According to r2SCAN+U+rVV10, Na5CrBr8 in Cmmm, no. 65 has an average chromium spin moment with its induced spin polarisation included of 3 μ_B. According to r2SCAN+U, ZnGaCrO4 in Imma, no. 74 has an average chromium spin moment with its induced spin polarisation included of 3 μ_B. At the r2SCAN+U+rVV10 level, Tl2MnBr4 in P21/m, no. 11 shows an average manganese spin moment with its induced spin polarisation included of 5 μ_B. At the DFT (r2SCAN) level, CrIr2Pd in R-3m, no. 166 shows an average chromium spin moment with its induced spin polarisation included of 1.63 μ_B. According to r2SCAN+U, K3MnO4 in I-42m, no. 121 has an average manganese spin moment with its induced spin polarisation included of 2 μ_B. At the r2SCAN+rVV10 level, CsGd2Ag3Se5 in Cmcm shows an average gadolinium spin moment with its induced spin polarisation included of 7 μ_B. At the r2SCAN+U level, rutile FeF2 in P42/mnm, no. 136 shows an average iron spin moment with its induced spin polarisation included of 4 μ_B. At the r2SCAN+U level, Pb4FeSb3O13 in R3m, no. 160 shows an average iron spin moment with its induced spin polarisation included of 5 μ_B.